We ran HSE06+SOC on In0.1875Al0.8125As0.75Sb0.25/In0.375Ga0.625As0.875Sb0.125 on InP(001) and found that its band offset CBM(In0.375Ga0.625As0.875Sb0.125) − CBM(In0.1875Al0.8125As0.75Sb0.25) is -0.834 eV, its band offset VBM(In0.1875Al0.8125As0.75Sb0.25) − VBM(In0.375Ga0.625As0.875Sb0.125) is -0.296 eV, its computed band gap of In0.1875Al0.8125As0.75Sb0.25 is 1.631 eV and its computed band gap of In0.375Ga0.625As0.875Sb0.125 is 0.502 eV. We ran HSE06+SOC on Al0.75Ga0.25As0.375P0.4375Sb0.1875/GaAs0.625P0.375 on GaAs(001) and found that its band offset CBM(GaAs0.625P0.375) − CBM(Al0.75Ga0.25As0.375P0.4375Sb0.1875) is 0.128 eV, its band offset VBM(Al0.75Ga0.25As0.375P0.4375Sb0.1875) − VBM(GaAs0.625P0.375) is -0.153 eV, its computed band gap of Al0.75Ga0.25As0.375P0.4375Sb0.1875 is 1.630 eV and its computed band gap of GaAs0.625P0.375 is 1.605 eV. We ran HSE06+SOC on ZnS0.375Se0.4375Te0.1875/ZnSe on GaAs(001) and found that its band offset CBM(ZnSe) − CBM(ZnS0.375Se0.4375Te0.1875) is -0.0531 eV, its band offset VBM(ZnS0.375Se0.4375Te0.1875) − VBM(ZnSe) is 0.231 eV, its computed band gap of ZnS0.375Se0.4375Te0.1875 is 2.14 eV and its computed band gap of ZnSe is 2.32 eV. We ran HSE06+SOC on InxGa1−xSb (x = 0.125)/AlxGa1−xSb (x = 0.375) on GaSb(110) and found that its band offset CBM(Al0.375Ga0.625Sb) − CBM(In0.125Ga0.875Sb) is 0.364 eV, its band offset VBM(In0.125Ga0.875Sb) − VBM(Al0.375Ga0.625Sb) is 0.214 eV, its computed band gap of In0.125Ga0.875Sb is 0.470 eV and its computed band gap of Al0.375Ga0.625Sb is 1.047 eV. We ran HSE06+SOC on AlAs/In0.375Al0.125Ga0.5P on GaAs(001) and found that its band offset CBM(In0.375Al0.125Ga0.5P) − CBM(AlAs) is 0.169 eV, its band offset VBM(AlAs) − VBM(In0.375Al0.125Ga0.5P) is -0.037 eV, its computed band gap of AlAs is 1.971 eV and its computed band gap of In0.375Al0.125Ga0.5P is 2.104 eV. When MgS1−xSex (x = 0.375)/MgS1−xSex (x = 0.1875) on MgS0.8125Se0.1875(110) is calculated with HSE06+SOC, the band offset CBM(MgS0.8125Se0.1875) − CBM(MgS0.625Se0.375) is -0.010 eV, the band offset VBM(MgS0.625Se0.375) − VBM(MgS0.8125Se0.1875) is 0.171 eV, the computed band gap of MgS0.625Se0.375 is 3.940 eV and the computed band gap of MgS0.8125Se0.1875 is 4.102 eV. When SrSnxTi1−xO3 (x = 0.5)/BiAlxLu1−xO3 (x = 0.25) on SrSn0.5Ti0.5O3(001) is calculated with a dielectric-dependent hybrid+SOC (remark: this method failed a lab check: barrier for electrons), the band offset CBM(BiAl0.25Lu0.75O3) − CBM(SrSn0.5Ti0.5O3) is -0.750 eV. We ran HSE06+SOC on In0.125Al0.3125Ga0.5625As/In0.125Al0.0625Ga0.8125As0.75P0.25 on GaAs(001) and found that its band offset CBM(In0.125Al0.0625Ga0.8125As0.75P0.25) − CBM(In0.125Al0.3125Ga0.5625As) is -0.0968 eV, its band offset VBM(In0.125Al0.3125Ga0.5625As) − VBM(In0.125Al0.0625Ga0.8125As0.75P0.25) is -0.00235 eV, its computed band gap of In0.125Al0.3125Ga0.5625As is 1.57 eV and its computed band gap of In0.125Al0.0625Ga0.8125As0.75P0.25 is 1.47 eV. When InxGa1−xAs (x = 0.4375)/InxAl1−xP (x = 0.5625) on In0.25Ga0.75As(001) is calculated with HSE06+SOC, the band offset CBM(In0.5625Al0.4375P) − CBM(In0.4375Ga0.5625As) is 0.610 eV, the band offset VBM(In0.4375Ga0.5625As) − VBM(In0.5625Al0.4375P) is 0.723 eV, the computed band gap of In0.4375Ga0.5625As is 0.747 eV and the computed band gap of In0.5625Al0.4375P is 2.08 eV. We ran HSE06+SOC on MgSe0.75Te0.25/CdS0.125Se0.875 on GaSb(001) and found that its band offset CBM(CdS0.125Se0.875) − CBM(MgSe0.75Te0.25) is -1.284 eV, its band offset VBM(MgSe0.75Te0.25) − VBM(CdS0.125Se0.875) is -0.196 eV, its computed band gap of MgSe0.75Te0.25 is 2.912 eV and its computed band gap of CdS0.125Se0.875 is 1.432 eV. When AlSb/InxGa1−xAs (x = 0.6875) on InAs(001) is calculated with HSE06+SOC, the band offset CBM(In0.6875Ga0.3125As) − CBM(AlSb) is -1.340 eV, the band offset VBM(AlSb) − VBM(In0.6875Ga0.3125As) is 0.125 eV, the computed band gap of AlSb is 1.419 eV and the computed band gap of In0.6875Ga0.3125As is 0.205 eV. When ZnS/ZnS1−xSex (x = 0.3125) on ZnS0.6875Se0.3125(001) is calculated with HSE06+SOC, the band offset CBM(ZnS0.6875Se0.3125) − CBM(ZnS) is -0.056 eV, the band offset VBM(ZnS) − VBM(ZnS0.6875Se0.3125) is -0.273 eV, the computed band gap of ZnS is 3.256 eV and the computed band gap of ZnS0.6875Se0.3125 is 2.927 eV. We ran HSE06+SOC on Hg0.4375Cd0.25Mg0.3125Te/Cd0.9375Mg0.0625Te on CdTe(001) and found that its band offset CBM(Cd0.9375Mg0.0625Te) − CBM(Hg0.4375Cd0.25Mg0.3125Te) is 0.334 eV, its band offset VBM(Hg0.4375Cd0.25Mg0.3125Te) − VBM(Cd0.9375Mg0.0625Te) is 0.079 eV, its computed band gap of Hg0.4375Cd0.25Mg0.3125Te is 0.946 eV and its computed band gap of Cd0.9375Mg0.0625Te is 1.359 eV. When In0.4375Ga0.5625As0.625Sb0.375/In0.5Al0.5As0.3125P0.6875 on InP(001) is calculated with HSE06+SOC, the band offset CBM(In0.5Al0.5As0.3125P0.6875) − CBM(In0.4375Ga0.5625As0.625Sb0.375) is 0.516 eV, the band offset VBM(In0.4375Ga0.5625As0.625Sb0.375) − VBM(In0.5Al0.5As0.3125P0.6875) is 0.891 eV, the computed band gap of In0.4375Ga0.5625As0.625Sb0.375 is 0.404 eV and the computed band gap of In0.5Al0.5As0.3125P0.6875 is 1.81 eV. When ZnxMg1−xSe (x = 0.8125)/Zn0.4375Cd0.5625S0.4375Se0.5625 on InP(001) is calculated with HSE06+SOC, the band offset CBM(Zn0.4375Cd0.5625S0.4375Se0.5625) − CBM(Zn0.8125Mg0.1875Se) is -0.471 eV, the band offset VBM(Zn0.8125Mg0.1875Se) − VBM(Zn0.4375Cd0.5625S0.4375Se0.5625) is 0.122 eV, the computed band gap of Zn0.8125Mg0.1875Se is 2.27 eV and the computed band gap of Zn0.4375Cd0.5625S0.4375Se0.5625 is 1.92 eV. When BaSnO3/SrZrO3 on BiInO3(001) is calculated with a dielectric-dependent hybrid+SOC (remark: this method failed a lab check: barrier for electrons), the band offset CBM(SrZrO3) − CBM(BaSnO3) is 2.754 eV. When Hg0.125Mg0.875S/Zn0.4375Cd0.5625S on GaAs(110) is calculated with HSE06+SOC, the band offset CBM(Zn0.4375Cd0.5625S) − CBM(Hg0.125Mg0.875S) is -0.419 eV, the band offset VBM(Hg0.125Mg0.875S) − VBM(Zn0.4375Cd0.5625S) is -0.500 eV, the computed band gap of Hg0.125Mg0.875S is 3.422 eV and the computed band gap of Zn0.4375Cd0.5625S is 2.503 eV. We ran HSE06+SOC on In0.125Al0.875As0.25P0.75/In0.125Al0.125Ga0.75P on GaP(001) and found that its band offset CBM(In0.125Al0.125Ga0.75P) − CBM(In0.125Al0.875As0.25P0.75) is 0.407 eV, its band offset VBM(In0.125Al0.875As0.25P0.75) − VBM(In0.125Al0.125Ga0.75P) is -0.191 eV, its computed band gap of In0.125Al0.875As0.25P0.75 is 1.89 eV and its computed band gap of In0.125Al0.125Ga0.75P is 2.11 eV. We ran a dielectric-dependent hybrid+SOC on K0.5Ag0.5Nb0.75Sb0.25O3/KTa0.75Nb0.25O3 on KTaO3(001) (remark: this method failed a lab check: barrier for electrons) and found that its band offset CBM(KTa0.75Nb0.25O3) − CBM(K0.5Ag0.5Nb0.75Sb0.25O3) is 0.298 eV. We ran HSE06+SOC on GaSb/InxGa1−xAs (x = 0.9375) on InAs(001) and found that its band offset CBM(In0.9375Ga0.0625As) − CBM(GaSb) is -0.910 eV, its band offset VBM(GaSb) − VBM(In0.9375Ga0.0625As) is 0.577 eV, its computed band gap of GaSb is 0.610 eV and its computed band gap of In0.9375Ga0.0625As is 0.277 eV. When In0.9375Ga0.0625As/AlSb on GaSb(001) is calculated with HSE06+SOC, the band offset CBM(AlSb) − CBM(In0.9375Ga0.0625As) is 1.399 eV, the band offset VBM(In0.9375Ga0.0625As) − VBM(AlSb) is -0.184 eV, the computed band gap of In0.9375Ga0.0625As is 0.241 eV and the computed band gap of AlSb is 1.456 eV. We ran HSE06+SOC on In0.1875Ga0.8125N/Al0.25Ga0.75N on GaN(0001) and found that its band offset CBM(Al0.25Ga0.75N) − CBM(In0.1875Ga0.8125N) is 0.814 eV, its computed band gap of In0.1875Ga0.8125N is 2.385 eV and its computed band gap of Al0.25Ga0.75N is 3.683 eV. We ran HSE06+SOC on Si/Si1−xGex (x = 0.375) on Ge(001) and found that its band offset CBM(Si0.625Ge0.375) − CBM(Si) is 0.314 eV, its band offset VBM(Si) − VBM(Si0.625Ge0.375) is -0.180 eV, its computed band gap of Si is 0.469 eV and its computed band gap of Si0.625Ge0.375 is 0.602 eV. When In0.75Ga0.25As0.5Sb0.5/Al0.8125Ga0.1875Sb on InAs(001) is calculated with HSE06+SOC, the band offset CBM(Al0.8125Ga0.1875Sb) − CBM(In0.75Ga0.25As0.5Sb0.5) is 1.016 eV, the band offset VBM(In0.75Ga0.25As0.5Sb0.5) − VBM(Al0.8125Ga0.1875Sb) is 0.163 eV, the computed band gap of In0.75Ga0.25As0.5Sb0.5 is 0.156 eV and the computed band gap of Al0.8125Ga0.1875Sb is 1.335 eV. When In0.6875Ga0.3125As/GaAs0.625Sb0.375 on In0.625Al0.375As(001) is calculated with HSE06+SOC, the band offset CBM(GaAs0.625Sb0.375) − CBM(In0.6875Ga0.3125As) is 0.425 eV, the band offset VBM(In0.6875Ga0.3125As) − VBM(GaAs0.625Sb0.375) is -0.344 eV, the computed band gap of In0.6875Ga0.3125As is 0.464 eV and the computed band gap of GaAs0.625Sb0.375 is 0.545 eV. When In0.1875Al0.8125As0.125P0.875/In0.0625Al0.9375As0.625P0.375 on GaAs(001) is calculated with HSE06+SOC, the band offset CBM(In0.0625Al0.9375As0.625P0.375) − CBM(In0.1875Al0.8125As0.125P0.875) is 0.102 eV, the band offset VBM(In0.1875Al0.8125As0.125P0.875) − VBM(In0.0625Al0.9375As0.625P0.375) is -0.134 eV, the computed band gap of In0.1875Al0.8125As0.125P0.875 is 2.012 eV and the computed band gap of In0.0625Al0.9375As0.625P0.375 is 1.980 eV. We ran a dielectric-dependent hybrid+SOC on AgTaO3/YScO3 on YScO3(001) (remark: this method failed a lab check: barrier for electrons) and found that its band offset CBM(YScO3) − CBM(AgTaO3) is 2.774 eV. When InxGa1−xAs (x = 0.75)/AlSb on In0.875Al0.125As(001) is calculated with HSE06+SOC, the band offset CBM(AlSb) − CBM(In0.75Ga0.25As) is 1.26 eV, the band offset VBM(In0.75Ga0.25As) − VBM(AlSb) is -0.259 eV, the computed band gap of In0.75Ga0.25As is 0.330 eV and the computed band gap of AlSb is 1.33 eV. When AlxGa1−xAs (x = 0.8125)/AlxGa1−xAs (x = 0.1875) on GaAs(001) is calculated with HSE06+SOC, the band offset CBM(Al0.1875Ga0.8125As) − CBM(Al0.8125Ga0.1875As) is -0.066 eV, the band offset VBM(Al0.8125Ga0.1875As) − VBM(Al0.1875Ga0.8125As) is -0.367 eV, the computed band gap of Al0.8125Ga0.1875As is 1.967 eV and the computed band gap of Al0.1875Ga0.8125As is 1.534 eV. When Ge/Si0.21875Ge0.78125 on Ge(110) is calculated with HSE06+SOC, the band offset CBM(Si0.21875Ge0.78125) − CBM(Ge) is -0.033 eV, the band offset VBM(Ge) − VBM(Si0.21875Ge0.78125) is 0.149 eV, the computed band gap of Ge is 0.716 eV and the computed band gap of Si0.21875Ge0.78125 is 0.832 eV. We ran HSE06+SOC on Al0.3125Ga0.6875As0.125Sb0.875/InAs on InAs(001) and found that its band offset CBM(InAs) − CBM(Al0.3125Ga0.6875As0.125Sb0.875) is -1.039 eV, its band offset VBM(Al0.3125Ga0.6875As0.125Sb0.875) − VBM(InAs) is 0.421 eV, its computed band gap of Al0.3125Ga0.6875As0.125Sb0.875 is 0.918 eV and its computed band gap of InAs is 0.300 eV. When In0.1875Al0.8125As0.1875Sb0.8125/InAs on GaSb(001) is calculated with HSE06+SOC, the band offset CBM(InAs) − CBM(In0.1875Al0.8125As0.1875Sb0.8125) is -1.399 eV, the band offset VBM(In0.1875Al0.8125As0.1875Sb0.8125) − VBM(InAs) is 0.205 eV, the computed band gap of In0.1875Al0.8125As0.1875Sb0.8125 is 1.457 eV and the computed band gap of InAs is 0.263 eV.